1. Sc₂SbAsO₆ (space group R3m, no. 160): GGA-PBEsol lowest zone-centre optic mode frequency (negative when imaginary) 58.44 cm-1
2. CsNaLiTaS₄ (space group I4̄, no. 82), pressurized to 3 GPa: GGA-PBEsol lowest zone-centre optic mode frequency (negative when imaginary) 48.06 cm-1, relative permittivity εr (electronic contribution, averaged over directions) 4.630, polarization-averaged long-wavelength refractive index 2.152, birefringence n∥ − n⊥ relative to the optic axis 0.046
3. BaLiSi (space group P6₃/mmc, no. 194): BLYP lowest zone-centre optic mode frequency (negative when imaginary) 55.52 cm-1
4. ordered NaTaSe₀.₅S₁.₅ (space group P3m1, no. 156): r²SCAN lowest zone-centre optic mode frequency (negative when imaginary) 41.37 cm-1, relative permittivity εr (electronic contribution, averaged over directions) 10.40, polarization-averaged long-wavelength refractive index 3.226